Calculated properties

At the rev-vdW-DF2 level, rhombohedral TiSnPtS6 (R3, No. 146) shows a unit cell volume (hexagonal axes, Z = 3) of 560.2 Å³ and a volume per atom of 20.75 Å³. At the HSE06 level, trigonal SrNi2Sb2 (P-3m1, No. 164) shows a unit cell volume (5 atoms) of 116.5 Å³.